Computed values

According to r2SCAN+rVV10, RbNdS₂ (R-3m) (at 300 K) has a cubic force at classical thermal amplitudes (% of harmonic) of 21, a percent 4-phonon contribution to τ⁻¹ of heat-carrying phonons of 10 and a percent of lattice heat conduction due to interband phonon tunneling of 2.